* graphite/monolayer α-In<sub>2</sub>Se<sub>3</sub> (tetrahedral In down): r2SCAN+rVV10 work per unit area to rigidly separate the interface 0.272 J/m^2, height of the monolayer above the substrate surface 3.458 Å, WF of the contact 4.280 eV, shift of the vacuum level caused by the 2D overlayer 1.576 eV
* WSi<sub>2</sub> (110)/monolayer SnSe<sub>2</sub>: r2SCAN+rVV10 (remark: the sheet didn't stay whole) work per unit area to rigidly separate the interface 1.594 J/m^2, height of the monolayer above the substrate surface 2.456 Å, WF of the contact 4.279 eV, shift of the vacuum level caused by the 2D overlayer 0.559 eV
* AuIn<sub>2</sub> (111)/monolayer α-In<sub>2</sub>Se<sub>3</sub> (tetrahedral In down): r2SCAN+rVV10 work per unit area to rigidly separate the interface 0.341 J/m^2, height of the monolayer above the substrate surface 2.91 Å, WF of the contact 4.213 eV, shift of the vacuum level caused by the 2D overlayer 1.296 eV
* monolayer WSSe (S side down) on HfTe2: r2SCAN+rVV10 work per unit area to rigidly separate the interface 0.262 J/m^2, height of the monolayer above the substrate surface 3.516 Å, WF of the contact 4.883 eV, shift of the vacuum level caused by the 2D overlayer -0.709 eV
* monolayer α-In2Se3 (tetrahedral In down) on Ti(10-10): r2SCAN+rVV10 (remark: the sheet didn't stay whole) work per unit area to rigidly separate the interface 6.33 J/m^2, height of the monolayer above the substrate surface 0.958 Å, WF of the contact 3.68 eV, shift of the vacuum level caused by the 2D overlayer 1.75 eV
* 1T-TaSe<sub>2</sub>/monolayer SnSe: r2SCAN+rVV10 work per unit area to rigidly separate the interface 0.385 J/m^2, height of the monolayer above the substrate surface 3.128 Å, WF of the contact 4.840 eV
* Ti (10-10)/monolayer WSe<sub>2</sub>: r2SCAN+rVV10 (remark: the sheet didn't stay whole) work per unit area to rigidly separate the interface 2.14 J/m^2, WF of the contact 3.97 eV, shift of the vacuum level caused by the 2D overlayer 0.373 eV
* In (001)/monolayer ZrSe<sub>3</sub>: r2SCAN+rVV10 (remark: the sheet didn't stay whole) work per unit area to rigidly separate the interface 0.924 J/m^2, height of the monolayer above the substrate surface 2.898 Å, WF of the contact 4.079 eV, shift of the vacuum level caused by the 2D overlayer 1.007 eV